Simulation summary

Calculations on the Co_{Li} defect in Al1 K2 Li1 P2 (No. 72) with r2SCAN with HSE06 band edges (remark: further charges may be stable) yield a number of unpaired spins in charge state +1 of 3, a number of unpaired spins in charge state 0 of 2 and a number of unpaired spins in charge state -1 of 1.